First-principles data

- AuPd2Sn (space group P4/mmm), on the lattice of AuAg2Sn: PBEsol+DMFT γ 4.900 mJ/(mol K²)
- CV₂ (space group P3̄m1, No. 164), +5.4% shear strain between [0001] and [1-100]: PBEsol+DMFT γ 4.818 mJ/(mol K²); vs measured: unstrained VC0.5 (alloy, orthorhombic, Pbcn): Sommerfeld coefficient = 2.27 mJ/(mol K²)
- V₂ZrHfS₈ (space group C2/m, No. 12): PBEsol+DMFT γ 46.03 mJ/(mol K²)
- CoFe₃N₄ (space group P4̄3m, No. 215), +1% biaxial strain in the (001) plane: PBEsol+DMFT γ 13.880 mJ/(mol K²)
- Ga₂Fe₂YC (space group P4/mmm, No. 123): PBEsol+DMFT γ 18.402 mJ/(mol K²)
- AgRh₆Co (space group P4/mmm, No. 123): PBEsol+DMFT (remark: not the ground state) γ 63.952 mJ/(mol K²)
- Ir₄Co₄RhAl₃ (space group P2/m, No. 10): PBEsol+DMFT γ 164.5 mJ/(mol K²)
- InCr₂C (space group P6₃/mmc, No. 194): PBEsol+DMFT γ 14.872 mJ/(mol K²)